Simulation summary

formula  symmetry  functional  result
Al$_8$HoMn$_4$  No. 139  r2SCAN  mean Bader charge (Ho) 1.46 e; mean Bader charge (Mn) -1.22 e; mean Bader charge (Al) 0.43 e
Na6CoBr6Cl2  #166  r2SCAN+U+rVV10  mean Bader charge (Na) 0.87 e; mean Bader charge (Co) 1.16 e; mean Bader charge (Br) -0.77 e; mean Bader charge (Cl) -0.89 e
Ga$_5$Sc$_5$Zn$_2$  No. 71  r2SCAN  mean Bader charge (Sc) 1.45 e; mean Bader charge (Zn) -0.57 e; mean Bader charge (Ga) -1.22 e
Co$_6$Si$_5$Zr$_3$  No. 59  r2SCAN  mean Bader charge (Zr) 1.66 e; mean Bader charge (Co) -0.59 e; mean Bader charge (Si) -0.30 e
InMg$_3$Pd  No. 12  r2SCAN  mean Bader charge (Mg) 1.45 e; mean Bader charge (Pd) -2.59 e; mean Bader charge (In) -1.76 e
Mg$_2$Pd$_9$Rh  No. 123  r2SCAN  mean Bader charge (Mg) 1.62 e; mean Bader charge (Rh) 0.13 e; mean Bader charge (Pd) -0.37 e
Mg5Cu4Zn  P4/mmm  r2SCAN  mean Bader charge (Mg) 1.55 e; mean Bader charge (Cu) -1.59 e; mean Bader charge (Zn) -1.40 e
Br$_6$CsSbTl$_2$  No. 146  r2SCAN+rVV10  mean Bader charge (Cs) 0.85 e; mean Bader charge (Tl) 0.69 e; mean Bader charge (Sb) 1.45 e; mean Bader charge (Br) -0.61 e
Ga$_2$Gd  No. 191  r2SCAN  mean Bader charge (Gd) 1.51 e; mean Bader charge (Ga) -0.75 e
BrCeCl$_2$  No. 11  r2SCAN+U  mean Bader charge (Ce) 2.09 e; mean Bader charge (Br) -0.66 e; mean Bader charge (Cl) -0.72 e
LaP$_3$Rh$_5$  No. 63  r2SCAN  mean Bader charge (La) 1.70 e; mean Bader charge (Rh) -0.21 e; mean Bader charge (P) -0.22 e
CaF$_5$Ru  No. 15  r2SCAN  mean Bader charge (Ca) 1.71 e; mean Bader charge (Ru) 1.84 e; mean Bader charge (F) -0.71 e
Au$_4$InSr$_3$  No. 71  r2SCAN  mean Bader charge (Sr) 1.43 e; mean Bader charge (Au) -1.11 e; mean Bader charge (In) 0.18 e
Au$_2$NiZn  No. 99  r2SCAN  mean Bader charge (Ni) 0.05 e; mean Bader charge (Au) -0.24 e; mean Bader charge (Zn) 0.43 e
neptunium diarsenide (NpAs$_2$)  No. 129  r2SCAN  mean Bader charge (Np) 1.61 e; mean Bader charge (As) -0.80 e
Al$_7$Ba$_3$Cu$_2$  No. 166  r2SCAN  mean Bader charge (Ba) 1.03 e; mean Bader charge (Cu) -1.51 e; mean Bader charge (Al) -0.01 e
Hf2Co3Zn2  C2/m  r2SCAN  mean Bader charge (Hf) 1.42 e; mean Bader charge (Co) -0.82 e; mean Bader charge (Zn) -0.20 e
NbNiTa  No. 46  r2SCAN  mean Bader charge (Ta) 0.55 e; mean Bader charge (Nb) 0.68 e; mean Bader charge (Ni) -1.23 e
Ba$_3$Ga$_2$Si$_3$  No. 63  r2SCAN  mean Bader charge (Ba) 1.15 e; mean Bader charge (Ga) -0.19 e; mean Bader charge (Si) -1.03 e
C7H7CuINO  P212121  r2SCAN+rVV10  mean Bader charge (N) -1.31 e; mean Bader charge (H) 0.08 e; mean Bader charge (Cu) 0.46 e; mean Bader charge (C) 0.27 e; mean Bader charge (O) -1.19 e; mean Bader charge (I) -0.45 e
HgCdS2  R3m  r2SCAN+rVV10  mean Bader charge (Hg) 0.59 e; mean Bader charge (Cd) 0.93 e; mean Bader charge (S) -0.76 e
C$_{20}$H$_{32}$Ag$_2$N$_6$O$_6$P$_2$  No. 2  r2SCAN+rVV10  mean Bader charge (Ag) 0.46 e; mean Bader charge (C) 0.27 e; mean Bader charge (P) 1.63 e; mean Bader charge (O) -1.26 e; mean Bader charge (N) -1.06 e; mean Bader charge (H) 0.13 e
MgPdAl  Imma  r2SCAN  mean Bader charge (Mg) 1.58 e; mean Bader charge (Pd) -2.34 e; mean Bader charge (Al) 0.76 e
GeNi$_3$Zn$_2$  No. 65  r2SCAN  mean Bader charge (Ni) -0.21 e; mean Bader charge (Zn) 0.28 e; mean Bader charge (Ge) 0.09 e
ErCr2Si2  I4/mmm  r2SCAN  mean Bader charge (Er) 1.59 e; mean Bader charge (Cr) 0.44 e; mean Bader charge (Si) -1.23 e
theta-CuAl2  I4/mcm  r2SCAN  mean Bader charge (Cu) -2.06 e; mean Bader charge (Al) 1.03 e
AsBa$_3$N  No. 62  r2SCAN+rVV10  mean Bader charge (Ba) 1.25 e; mean Bader charge (As) -1.88 e; mean Bader charge (N) -1.88 e
Cl$_6$PbRbRh  No. 149  r2SCAN+rVV10  mean Bader charge (Rb) 0.88 e; mean Bader charge (Pb) 1.33 e; mean Bader charge (Rh) 1.05 e; mean Bader charge (Cl) -0.54 e
Hf2VNi2Pd2As4  Pm  r2SCAN  mean Bader charge (Hf) 1.74 e; mean Bader charge (V) 1.14 e; mean Bader charge (Ni) -0.21 e; mean Bader charge (Pd) -0.49 e; mean Bader charge (As) -0.81 e
Ge$_2$IrRhY  No. 129  r2SCAN  mean Bader charge (Y) 1.81 e; mean Bader charge (Rh) -1.15 e; mean Bader charge (Ir) -0.94 e; mean Bader charge (Ge) 0.14 e
La$_3$Ni$_2$Si$_3$  No. 63  r2SCAN  mean Bader charge (La) 1.45 e; mean Bader charge (Ni) -0.69 e; mean Bader charge (Si) -0.98 e
Ti2GeSi  Amm2  r2SCAN  mean Bader charge (Ti) 1.25 e; mean Bader charge (Ge) -1.35 e; mean Bader charge (Si) -1.16 e